compound	space group	system	method	remark	result
MgAg2Ga	P4/mmm	-	r2SCAN	-	field gradient Vzz (Ga) 2.87 ×10²¹ V/m²; field gradient's asymmetry (Ga) 0.00; quadrupole coupling size (Ga) 11.9 MHz; highest NQR line (Ga) 5.93 MHz
CdGa4As4Se	R3m, rhombohedral	Li replacing Cd (Li_Cd)	r2SCAN with HSE06 band edges	-	transition level above valence band (0/-1) 0.04 eV; transition level below conduction band (0/-1) 1.07 eV
BaSr3In2	Pmc21	-	r2SCAN	-	formation energy -0.4 eV per atom
ordered Cd0.75Zn0.25Te	Amm2, orthorhombic	uniaxial strain ∥ [100]: -1.5%	PBE0-1/3	without LO-TO splitting	highest zone-center phonon frequency 163 cm⁻¹
Ba3CuTe2O9	P-3m1, trigonal	-	r2SCAN	-	bulk modulus 119 GPa
C18H28CoN14O2S2	P-1, triclinic	-	r2SCAN+rVV10	-	energy above hull 196 meV/atom; cohesive energy 4.56 eV/atom; density 1.58 g/cm³
CsLiIn2Cl8	R-3, rhombohedral	-	r2SCAN+rVV10	-	band centre from the valence band top (filled shells, Cl 3p) -1.13 eV
CsLi2CeCl6	R-3	-	PBE0	-	largest spin moment on one atom 0.980 μB
O1-nickel(IV) oxide	P-3m1, trigonal	uniaxial strain ∥ [1-100]: +0.8%	LDA	doubtful: it relaxed to a cell whose proportions differ from the given one's by over 8%	volume 9 Å³ per atom
Ga4TiO8	C2/m, monoclinic	-	r2SCAN	-	nearest neighbours (Ga–O) 1.82 Å; nearest neighbours (Ti–O) 1.92 Å
Gd2HfO5	Pnma, orthorhombic	at a temperature of 300 K	r2SCAN	-	median free path (heat carriers) 69 nm; median speed (heat carriers) 2.6 km/s; median lifetime (heat carriers) 26 ps
C11H11AgN2O3S	P-1, triclinic	-	r2SCAN+rVV10	-	gap slope with pressure -90.8 meV/GPa; computed gap slope with log volume 1.50 eV; computed least direct gap slope with log volume 1.50 eV; hydrostatic bulk modulus 16.5 GPa
fluoroperoxyl (O2F)	Cm, monoclinic	-	r2SCAN+rVV10	-	hole mass (at 17° from the normal to the bc plane) 4.8 m_e; hole mass (along b) 25 m_e; hole mass (at 17° from c) 29 m_e
Y4B3	Cmcm	-	r2SCAN	-	volume 20 Å³ per atom
Mg2CdO3	Cc, monoclinic	-	r2SCAN	-	elastic constant (C11) 191 GPa; elastic constant (C12) 94.3 GPa; elastic constant (C13) 72.3 GPa; elastic constant (C22) 190 GPa; elastic constant (C23) 76.0 GPa; elastic constant (C33) 196 GPa
Ag2Sn2Bi	P4/mbm, tetragonal	-	r2SCAN	-	field gradient Vzz (Ag) -3.00 ×10²¹ V/m²; field gradient's asymmetry (Ag) 0.93; field gradient Vzz (Sn) -8.77 ×10²¹ V/m²; field gradient's asymmetry (Sn) 0.42; field gradient Vzz (Bi) -3.68 ×10²¹ V/m²; field gradient's asymmetry (Bi) 0.00
magnesium diselenite (MgSe2O5)	Pbcn, orthorhombic	Al replacing Mg (Al_Mg)	r2SCAN with HSE06 band edges	-	zero phonon line (hole capture at charge 0) 2.61 eV; relaxation energy (hole capture at charge 0) 1.59 eV; mean phonon energy (hole capture at charge 0) 49 meV; lower bound on the Huang Rhys factor (hole capture at charge 0) 32.4; classical barrier to nonradiative capture (hole capture at charge 0) 0.16 eV; emission peak if radiative (hole capture at charge 0) 1.01 eV
BaMoPO6	P-31c	on the lattice of BaMoAsO6	HSE06	-	net magnetic moment 0.1 μB per atom
Sc2CoCu	Fm-3m, cubic	-	a learned potential, quasi-harmonic to first order, on a structure that the potential relaxed and DFT didn't	-	thermal expansion along c at 300 K by a learned potential 10.8 10⁻⁶/K
HfZr3Ir4Ni4	Cm, monoclinic	-	r2SCAN-L	doubtful: it includes the strain energy of another functional's geometry	formation energy -0.7 eV per atom
BaMgIrO6	P312	-	HSE06	-	computed band gap 1.1 eV
germanium(IV) sulfate (Ge(SO4)2)	C2/c, monoclinic	at a temperature of 300 K	r2SCAN+rVV10	-	frequency below which heat is carried (50%) 58 cm-1; frequency below which heat is carried (90%) 190 cm-1
CaCuSi2	P6_3/mmc, hexagonal	-	PBEsol	-	formation energy -0.3 eV per atom
wurtzite gallium mononitride	-	H-S pair (H_i–S_N)	HSE06	-	metastable transition level above valence band (+2/+1) 2.96 eV; metastable transition level below conduction band (+2/+1) 0.24 eV; metastable transition level above valence band (+1/0) 1.40 eV; metastable transition level below conduction band (+1/0) 1.80 eV